Computed values

With r²SCAN, we obtain for FeLu2N3 [Immm, no. 71] a unit cell volume (Z = 2) of 142.1 Å³. Calculations on Al8CePd2 [C2/m, no. 12] with GGA-PBEsol yield a conventional cell volume (Z = 2) of 381.7 Å³. With DFT-LDA, we obtain for lanthanum yttriate [P-3m1, no. 164] a unit cell volume of 142.0 Å³ and a number of formula units Z of 2. With GGA-PBEsol, we obtain for Al2C4NbSi5 [P3m1, no. 156] a cell volume (Z = 1) of 134.9 Å³.